DFT results

Calculations on LaMoBO6 (P21) with DFT (r2SCAN) yield a mh* along b of 1.9 m₀ and a hole effective mass mh* at 2° from [100] of 10 m₀.
With r2SCAN+rVV10, we obtain for RuTl2Cl4F2 (C2/m) a hole effective mass mh* at 8° from [100] of 1.7 m₀, a mh* along b of 5.2 m₀ and an effective hole mass along a direction tilted 8° from the normal to the a–b plane of 7.6 m₀.
With r2SCAN+rVV10, we obtain for IrSeCl (P3m1) a valence-band hole effective mass within the ab plane of 1.1 m₀ and a m*h,∥c of 1.4 m₀.
Calculations on C12H9BrCl3NO (P-1) with r2SCAN+rVV10 yield a hole effective mass mh* at 3° from [100] of 5.6 m₀ and a hole eff. mass (15° from [011]) of 22 m₀.
With r2SCAN+U, we obtain for Ni5Li4O10 (P-1) a mh at 16° to [001] of 4.6 m₀, an effective mass of holes at 8° to the bc-plane normal of 9.2 m₀ and a hole effective mass at 2° from the b axis of 18 m₀.
Calculations on CoSr4SbO8 (Cmmm) with r2SCAN+U yield a m*h,∥c of 6.0 m₀, a mh* along b of 6.1 m₀ and a hole effective mass along a of 6.3 m₀.
With r2SCAN+rVV10, we obtain for ordered AuI0.25Cl0.75 (Cmm2) a hole effective mass along a of 0.40 m₀, a mh* along b of 0.58 m₀ and a m*h,∥c of 15 m₀.
With r2SCAN+rVV10, we obtain for C10H17N7O2 (P-1) a mh at 5° to [001] of 1.5 m₀, a hole effective mass at 5° from the b axis of 10 m₀ and an effective mass of holes normal to the (100) plane of 16 m₀.
With r2SCAN+rVV10, we obtain for Tl3Bi2CrSe6 (C2/m) a hole eff. mass (7° from [10−1]) of 0.50 m₀, a hole eff. mass (14° from [101]) of 0.59 m₀ and a mh* along b of 0.68 m₀.
Calculations on AuKS5 (Ibam) with DFT (r2SCAN) yield a mh* along b of 2.2 m₀, a m*h,∥c of 3.2 m₀ and a hole effective mass along a of 3.3 m₀.
With r2SCAN+rVV10, we obtain for Li2RbSbS4 (I-42m) a valence-band hole effective mass within the ab plane of 2.6 m₀ and a m*h,∥c of 3.1 m₀.
As measured, GaSb (F-43m) has a hole mass of 0.39 m_e (300 K). As measured, GaSb (sphalerite, F-43m) has a hole mass of 0.39 m_e. Calculations on 2H-gallium antimonide with r2SCAN+rVV10 yield a valence-band hole effective mass within the ab plane of 0.35 m₀ and a m*h,∥c of 0.59 m₀.
With r2SCAN+rVV10, we obtain for ZnSrBaSe3 (Pnma) a m*h,∥c of 0.71 m₀, a hole effective mass along a of 0.96 m₀ and a mh* along b of 3.5 m₀.
With r2SCAN+rVV10, we obtain for C8H10N2O4 (P-1) a hole eff. mass (6° from [11−1]) of 5.7 m₀ and a hole eff. mass (11° from [1−1−1]) of 8.9 m₀.
Calculations on UIn3Cl7 (Cm) with r2SCAN+U yield a mh* along b of 0.72 m₀, an effective hole mass along a direction tilted 18° from the normal to the a–b plane of 1.1 m₀ and a hole effective mass mh* at 18° from [100] of 1.5 m₀.
Calculations on ZrPbK2Te4 (P2/m) with r2SCAN+rVV10 yield a hole effective mass mh* at 4° from [100] of 0.26 m₀, a mh* along b of 0.41 m₀ and an effective hole mass along a direction tilted 4° from the normal to the a–b plane of 2.3 m₀.
With DFT (r2SCAN), we obtain for K2SbSO4F3 (P212121) a hole effective mass along a of 5.1 m₀ and a m*h,∥c of 32 m₀.
With r2SCAN+rVV10, we obtain for K2SHI (P21/m) a mh* along b of 1.7 m₀, a hole eff. mass (24° from [101]) of 4.8 m₀ and a hole eff. mass (7° from [10−1]) of 6.0 m₀.
Calculations on NiBrCl (Pmn21) with r2SCAN+U+rVV10 yield a hole effective mass along a of 0.44 m₀ and a mh* along b of 14 m₀.
With r2SCAN+rVV10, we obtain for Cs2Cu2MgBr6 (C2/m) a mh* along b of 2.9 m₀ and a hole effective mass along a of 2.9 m₀.
With DFT (r2SCAN), we obtain for AgCu4F7 (Imm2) a hole effective mass along a of 3.8 m₀, a m*h,∥c of 6.1 m₀ and a mh* along b of 20 m₀.
Calculations on Li4SiSe4 (Cmcm) with DFT (r2SCAN) yield a hole effective mass along a of 0.80 m₀, a m*h,∥c of 1.1 m₀ and a mh* along b of 1.3 m₀.
With DFT (r2SCAN), we obtain for tricalcium aluminate (I4/mmm) a valence-band hole effective mass within the ab plane of 0.72 m₀.
Calculations on C12H12Br2Cl2CuN2 (P-1) with r2SCAN+rVV10 yield a hole eff. mass (14° from [01−1]) of 25 m₀.